Computed values

We ran r2SCAN+rVV10 shifted to the HSE06 gap on C4H12O6P2 in P-1 and found that its n(589 nm) nearly ⊥ ab is 1.55, its n (λ = 589 nm, E at 8° to a) is 1.56 and its real part of the refractive index at 589 nm with the electric field 5° off the b axis is 1.59.
When KNaMgTe2 in I-4m2 is calculated with r2SCAN+rVV10 shifted to the HSE06 gap, the ordinary index no at 589 nm (E ⊥ c) is 2.36 and the refractive index along the c axis at 589 nm is 2.44.
When CuMgMn3O8 in C2/m is calculated with r2SCAN+U shifted to the HSE06 gap, the refractive index n for 589 nm light polarised normal to (001) is 2.40, the RI at 589 nm (along b) is 2.62 and the refractive index for 589 nm light polarised parallel to the a-axis is 2.75.
When Sr2Fe3Sb(PO4)6 in R3 is calculated with r2SCAN+U shifted to the HSE06 gap, the ordinary index no at 589 nm (E ⊥ c) is 1.75 and the refractive index along the c axis at 589 nm is 1.78.
When K2NaAgCl4 in Imma is calculated with r2SCAN+rVV10 shifted to the HSE06 gap, the refractive index for 589 nm light polarised parallel to the a-axis is 1.68, the RI at 589 nm (along b) is 1.69 and the refractive index along the c axis at 589 nm is 1.68.
When Cs5As2Cl2 in Cmce is calculated with r2SCAN+rVV10 shifted to the HSE06 gap, the refractive index for 589 nm light polarised parallel to the a-axis is 2.18, the RI at 589 nm (along b) is 2.13 and the refractive index along the c axis at 589 nm is 2.14.
We ran r2SCAN shifted to the HSE06 gap on Ba3In2WO9 in P-3m1 and found that its ordinary index no at 589 nm (E ⊥ c) is 2.12 and its refractive index along the c axis at 589 nm is 2.13.
When Cs3Dy3ZrS8 in R-3m is calculated with r2SCAN+rVV10 shifted to the HSE06 gap, the ordinary index no at 589 nm (E ⊥ c) is 2.40 and the refractive index along the c axis at 589 nm is 2.25.
We ran r2SCAN+U shifted to the HSE06 gap on ilmenite-type ZnMnO3 and found that its ordinary index no at 589 nm (E ⊥ c) is 2.59 and its refractive index along the c axis at 589 nm is 2.48.
We ran r2SCAN+rVV10 shifted to the HSE06 gap on Ba3Al2As4 in C2/c and found that its refractive index n for 589 nm light polarised normal to (001) is 3.55, its refractive index for 589 nm light polarised parallel to the a-axis is 3.69 and its RI at 589 nm (along b) is 3.78.
When lead(II) metavanadate (PbV2O6) in C2/m is calculated with r2SCAN+rVV10 shifted to the HSE06 gap, the RI at 589 nm (along b) is 2.30, the refractive index n for 589 nm light polarised at 5° to the c axis is 2.34 and the refractive index at 589 nm nearly normal to the bc plane is 2.57.
We ran r2SCAN+U shifted to the HSE06 gap on CaFeTaO5 in C2/c and found that its refractive index n for 589 nm light polarised at 21° to the c axis is 2.03, its n (λ = 589 nm, E at 45° to a) is 2.07 and its RI at 589 nm (along b) is 2.08.
When Rb4BiH in Cmcm is calculated with r2SCAN shifted to the HSE06 gap + spin-orbit coupling, the refractive index for 589 nm light polarised parallel to the a-axis is 2.18, the RI at 589 nm (along b) is 2.28 and the refractive index along the c axis at 589 nm is 1.91.
We ran r2SCAN+rVV10 shifted to the HSE06 gap on K2YNpSe4 in P2/m and found that its n(589 nm) nearly ⊥ ab is 2.33, its n (λ = 589 nm, E at 4° to a) is 2.69 and its RI at 589 nm (along b) is 2.80.
When Cs3RbAu6S5 in P31m is calculated with r2SCAN+rVV10 shifted to the HSE06 gap, the ordinary index no at 589 nm (E ⊥ c) is 2.37 and the refractive index along the c axis at 589 nm is 2.16.
We ran r2SCAN+rVV10 shifted to the HSE06 gap on Ca4AsTe2Cl in P2/m and found that its refractive index at 589 nm nearly normal to the bc plane is 2.65, its RI at 589 nm (along b) is 2.67 and its refractive index n for 589 nm light polarised at 6° to the c axis is 2.73.
When Hf2(AsO4)2(SO4) in Cc is calculated with r2SCAN shifted to the HSE06 gap, the n (λ = 589 nm, E at 49° to a) is 1.65, the refractive index n for 589 nm light polarised at 14° to the c axis is 1.66 and the RI at 589 nm (along b) is 1.66.
We ran r2SCAN shifted to the HSE06 gap on KH4F5 in I41/a and found that its ordinary index no at 589 nm (E ⊥ c) is 1.30 and its refractive index along the c axis at 589 nm is 1.29.
We ran r2SCAN shifted to the HSE06 gap on CeAc2UO8 in P2/m and found that its refractive index n for 589 nm light polarised at 38° to the c axis is 2.20, its RI at 589 nm (along b) is 2.37 and its n (λ = 589 nm, E at 43° to a) is 2.43.
We ran r2SCAN shifted to the HSE06 gap + spin-orbit coupling on Rb3YBi2S6 in C2/m and found that its refractive index n for 589 nm light polarised normal to (001) is 2.67, its refractive index for 589 nm light polarised parallel to the a-axis is 3.09 and its RI at 589 nm (along b) is 3.09.
When Tl2Ag2USe4 in C2/m is calculated with r2SCAN+rVV10 shifted to the HSE06 gap, the refractive index n for 589 nm light polarised at 22° to the c axis is 3.12, the real part of the refractive index at 589 nm with the electric field 28° off the b axis is 3.25 and the n (λ = 589 nm, E at 30° to a) is 3.31.
When Pd(BF4)F in P4/n is calculated with r2SCAN shifted to the HSE06 gap, the ordinary index no at 589 nm (E ⊥ c) is 1.50 and the refractive index along the c axis at 589 nm is 1.91.
When AgHg(CO3)2 in C2/c is calculated with r2SCAN shifted to the HSE06 gap, the refractive index n for 589 nm light polarised at 4° to the c axis is 1.64, the RI at 589 nm (along b) is 2.02 and the refractive index at 589 nm nearly normal to the bc plane is 1.91.
When Mg3ReH7 in P63/mmc is calculated with r2SCAN shifted to the HSE06 gap, the ordinary index no at 589 nm (E ⊥ c) is 2.25 and the refractive index along the c axis at 589 nm is 2.20.
When MgPa2O6 in Pnnm is calculated with r2SCAN shifted to the HSE06 gap, the refractive index for 589 nm light polarised parallel to the a-axis is 1.97, the RI at 589 nm (along b) is 2.03 and the refractive index along the c axis at 589 nm is 2.02.
We ran r2SCAN+rVV10 shifted to the HSE06 gap on anhydrous lithium hydroxide (LiOH) in P4/nmm and found that its ordinary index no at 589 nm (E ⊥ c) is 1.48 and its refractive index along the c axis at 589 nm is 1.49. Experiment gives it a refractive index of 1.4644 (tetragonal (B10), at 589 nm, in the basal plane) and a refractive index of 1.4521 (tetragonal (B10), at 589 nm, along c).
We ran r2SCAN+U shifted to the HSE06 gap on calcium manganese oxide (CaMnO3) in Imma and found that its refractive index for 589 nm light polarised parallel to the a-axis is 2.85, its RI at 589 nm (along b) is 2.90 and its refractive index along the c axis at 589 nm is 2.90.
We ran r2SCAN shifted to the HSE06 gap on Cd2P6O17 in P21/c and found that its RI at 589 nm (along b) is 1.56, its refractive index n for 589 nm light polarised at 10° to the c axis is 1.56 and its refractive index at 589 nm nearly normal to the bc plane is 1.58.
We ran r2SCAN+U shifted to the HSE06 gap on iron(II) ultraphosphate (FeP4O11) in P21/c and found that its refractive index at 589 nm nearly normal to the bc plane is 1.58, its RI at 589 nm (along b) is 1.60 and its refractive index n for 589 nm light polarised at 4° to the c axis is 1.60.
When RhSeF in C2/m is calculated with r2SCAN+rVV10 shifted to the HSE06 gap, the n (λ = 589 nm, E at 61° to a) is 2.81, the RI at 589 nm (along b) is 3.48 and the refractive index n for 589 nm light polarised at 26° to the c axis is 3.78.
When Li3Cu3MnO8 in R-3m is calculated with r2SCAN shifted to the HSE06 gap, the ordinary index no at 589 nm (E ⊥ c) is 2.90 and the refractive index along the c axis at 589 nm is 2.46.
When NpOF in Pmmn is calculated with r2SCAN shifted to the HSE06 gap, the refractive index for 589 nm light polarised parallel to the a-axis is 2.24, the RI at 589 nm (along b) is 2.20 and the refractive index along the c axis at 589 nm is 2.09.